{"formula": "Cd2PbS3", "sg": "Imm2, no. 44", "xc": "PBEsol", "volume of the unit cell [Å³]": 330.4, "number of formula units Z": 2}
{"formula": "Co9S8", "sg": "Fm-3m, no. 225", "xc": "PBE", "volume of the unit cell (Z = 4) [Å³]": 938.1, "volume per atom [Å³]": 13.80}
{"formula": "Cs4CuAgNb2S8", "sg": "F222", "xc": "r²SCAN", "volume of the unit cell [Å³]": 2063, "number of formula units Z": 4, "volume per atom [Å³]": 32.24}
{"formula": "Sc8As6Se", "sg": "Fm-3m, no. 225", "xc": "r²SCAN", "volume of the unit cell (60 atoms) [Å³]": 1276}
{"formula": "SnAg", "sg": "P21/m, no. 11", "xc": "optPBE-vdW", "volume of the unit cell [Å³]": 92.36, "number of formula units Z": 2}
{"formula": "TaGaSrO5", "sg": "C2/c, no. 15", "xc": "HSE06", "volume of the unit cell (32 atoms) [Å³]": 439.4}
{"formula": "WMo2S5Te", "sg": "P3m1", "xc": "HSE06+D3(BJ)", "volume of the unit cell [Å³]": 157.2, "number of atoms in the cell": 9}
{"formula": "MgIn2Te", "sg": "P4/mmm", "xc": "r²SCAN+rVV10", "volume of the unit cell [Å³]": 321.8, "number of formula units Z": 3, "volume per atom [Å³]": 26.82}
{"formula": "CoUGe", "sg": "P63/mmc, no. 194", "xc": "MACE-MPA-0 (machine-learned potential)", "volume of the unit cell [Å³]": 100.3, "number of atoms in the cell": 6, "volume per atom [Å³]": 16.72}
{"formula": "AlGa3As2PSb", "sg": "Pm, no. 6", "xc": "PBE", "volume of the unit cell [Å³]": 391.4, "number of formula units Z": 2, "volume per atom [Å³]": 24.47}
{"formula": "Zn2W3O8", "sg": "P213", "xc": "r²SCANh", "volume of the unit cell [Å³]": 604.8, "number of formula units Z": 4}
{"formula": "SnSiO4", "sg": "Cmmm, no. 65", "xc": "PBE", "volume of the unit cell (12 atoms) [Å³]": 122.5}